First-principles data

[r2SCAN+rVV10] tetragonal SnF4 in I4/mmm, at 300 K: median free path of the heat carriers = 12 nm, median vg (heat carriers) = 5.0 km s⁻¹, thermal-conductivity-weighted median phonon lifetime = 2.3 ps
[r2SCAN] orthorhombic GaCrSe3 in Pnma, at 300 K: median free path of the heat carriers = 100 nm, median vg (heat carriers) = 1.9 km s⁻¹, thermal-conductivity-weighted median phonon lifetime = 49 ps
[r2SCAN+rVV10] monoclinic Sr2CaSnSe4 in P2/m, at 600 K: median free path of the heat carriers = 6.8 nm, median vg (heat carriers) = 2.0 km s⁻¹, thermal-conductivity-weighted median phonon lifetime = 3.2 ps
[r2SCAN+U] V2O3 in P-1, at 300 K: median free path of the heat carriers = 41 nm, median vg (heat carriers) = 3.9 km s⁻¹, thermal-conductivity-weighted median phonon lifetime = 9.2 ps